According to r2SCAN+rVV10, a Ba9La2S12(110) slab in C2/m (terminated by S over Ba, S, Ba, S and Ba) has a height of occupied surface states above the valence-band maximum (VBM) of 0.34 eV and a directionally averaged tensile surface stress of 0.2 N/m.

At the r2SCAN level, a K6Pb2O5(203) slab in P-1 (terminated by Pb (out of PbO) over a half-occupied layer of K12Pb2O8, O (out of PbO) and PbO) shows a height of occupied surface states above the valence-band maximum (VBM) of 0.68 eV, an onset of empty surface states below the bulk CB edge of 1.20 eV and a directionally averaged tensile surface stress of 0.2 N/m.

At the r2SCAN level, the (001) surface of Cs2WO4 in Pnma (ending in O over CsWO) shows a height of occupied surface states above the valence-band maximum (VBM) of 0.62 eV, an onset of empty surface states below the bulk CB edge of 0.28 eV and a directionally averaged tensile surface stress of -0.1 N/m.

According to r2SCAN, a cubic ZnIn2S4(211) slab in Fd-3m (terminated by a half-occupied layer of InS2 over ZnInS2) has a height of occupied surface states above the valence-band maximum (VBM) of 1.58 eV and a directionally averaged tensile surface stress of -1.1 N/m.

At the r2SCAN level, a double perovskite Sr2CaMoO6(10-1) slab (terminated by O over O and O) shows a height of occupied surface states above the valence-band maximum (VBM) of 1.02 eV and a directionally averaged tensile surface stress of 1.3 N/m.

According to r2SCAN, a wittichenite BiCu3S3(010) slab (terminated by CuS over Cu) has a height of occupied surface states above the valence-band maximum (VBM) of 0.10 eV and a directionally averaged tensile surface stress of -0.1 N/m.

At the r2SCAN level, an orthorhombic Y2Mo3O12(011) slab in Pbcn (terminated by 2 O (out of 3 O) over Mo (out of MoO), O (out of MoO), O, O, O, O, O (out of 3 O), O, Y2Mo2, 6 O, Y2Mo2, O, 3 O, O, O, O, O, MoO, MoO, O, O, O, O, 3 O and O) shows a height of occupied surface states above the valence-band maximum (VBM) of 0.40 eV and a directionally averaged tensile surface stress of 0.4 N/m.

According to r2SCAN, a BaPtF6(01-12) slab in R-3m (terminated by F over 2 F) has a height of occupied surface states above the valence-band maximum (VBM) of 0.67 eV, an onset of empty surface states below the bulk CB edge of 0.11 eV and a directionally averaged tensile surface stress of 0.8 N/m.

At the r2SCAN level, a TbBi2O4Br(114) slab in P4/mmm (terminated by BiO2 over TbBr) (remark: 4f levels left out) shows a height of occupied surface states above the valence-band maximum (VBM) of 0.23 eV and a directionally averaged tensile surface stress of -0.5 N/m.

According to r2SCAN, the (001) surface of Rb2LiLa(BO3)2 in P21/c (ending in BO over Rb) has a height of occupied surface states above the valence-band maximum (VBM) of 0.69 eV and a directionally averaged tensile surface stress of 0.3 N/m.

At the r2SCAN level, a CaMgSi2O6(110) slab in C2/c (terminated by O over Ca) shows a height of occupied surface states above the valence-band maximum (VBM) of 1.33 eV and a directionally averaged tensile surface stress of 2.1 N/m.

According to r2SCAN+U, a TiVO4(010) slab in P21/c (terminated by 2 O over TiV) has a height of occupied surface states above the valence-band maximum (VBM) of 0.40 eV and a directionally averaged tensile surface stress of 0.8 N/m.